rhombohedral SrHgF6 (R-3m) was studied in DFT-r2SCAN, where its splitting between the top valence band and the next same-spin band equals 0.00 eV.
Within DFT-r2SCAN, monoclinic Cs2RbHg3F12 (C2) is found to have a splitting between the top valence band and the next same-spin band of 0.00 eV.
Within DFT-r2SCAN, RaRuTeO6 (P312) is found to have a splitting between the top valence band and the next same-spin band of 0.62 eV.
monoclinic Sr2CaRhO6 (P21/c) was studied in DFT-r2SCAN, where its splitting between the top valence band and the next same-spin band equals 0.02 eV.
Within r2SCAN+rVV10, monoclinic Rb2MgNp2Se6 (C2/m) is found to have a splitting between the top valence band and the next same-spin band of 0.00 eV.
Within r2SCAN+rVV10, C14H8Mn2MoN12 (P-1) is found to have a splitting between the top valence band and the next same-spin band of 0.19 eV.
Within r2SCAN+U, Ti2VO6 (P42/mnm) is found to have a splitting between the top valence band and the next same-spin band of 0.00 eV.
Within DFT-r2SCAN, orthorhombic Rb4Np3PuO12 (Fmmm) is found to have a splitting between the top valence band and the next same-spin band of 0.00 eV.
monoclinic Na2TlRuCl8 (P2/m) was studied in r2SCAN+rVV10, where its splitting between the top valence band and the next same-spin band equals 0.34 eV.
Within r2SCAN+U, triclinic Fe2Ti3Sb(PO4)6 (P1) is found to have a splitting between the top valence band and the next same-spin band of 0.93 eV and a ΔE to VB top of opposite spin of 0.81 eV.
Within DFT-r2SCAN, K4BiNp3O12 (C2/m) is found to have a splitting between the top valence band and the next same-spin band of 0.39 eV.
RbSrPdF6 (Imma) was studied in DFT-r2SCAN, where its splitting between the top valence band and the next same-spin band equals 0.66 eV.
Within DFT-r2SCAN, triclinic CaCuF6 (P-1) is found to have a splitting between the top valence band and the next same-spin band of 0.48 eV.
Within r2SCAN+rVV10, C22H28CuN2O10 (P-1) is found to have a splitting between the top valence band and the next same-spin band of 0.41 eV and a ΔE to VB top of opposite spin of 0.08 eV.
orthorhombic FrGdMnSe3 (Cmcm) was studied in r2SCAN+rVV10, where its splitting between the top valence band and the next same-spin band equals 0.00 eV.
Within DFT-r2SCAN, orthorhombic NiTeS (Pmn21) is found to have a splitting between the top valence band and the next same-spin band of 0.07 eV.
Cs2TcBr2Cl4 (C2/m) was studied in r2SCAN+rVV10, where its splitting between the top valence band and the next same-spin band equals 0.00 eV.
Within r2SCAN+U, tetragonal Ba2VO4 (I4/mmm) is found to have a splitting between the top valence band and the next same-spin band of 1.23 eV.
Within DFT-r2SCAN, tetragonal PdGaCrO6 (P42nm) is found to have a splitting between the top valence band and the next same-spin band of 0.12 eV.
rhombohedral Ti8O13 (R-3) was studied in r2SCAN+U, where its splitting between the top valence band and the next same-spin band equals 0.05 eV.
cubic Cs2LiFeBr6 (Fm-3m) was studied in r2SCAN+U+rVV10, where its splitting between the top valence band and the next same-spin band equals 0.00 eV.
tetragonal Ba4CrAs4 (P42/nmc) was studied in r2SCAN+rVV10, where its splitting between the top valence band and the next same-spin band equals 0.00 eV.
Within DFT-r2SCAN, orthorhombic RbCuHgF6 (Imma) is found to have a splitting between the top valence band and the next same-spin band of 0.37 eV.
Within r2SCAN+rVV10, cubic Fr2NpI6 (Fm-3m) is found to have a splitting between the top valence band and the next same-spin band of 0.00 eV.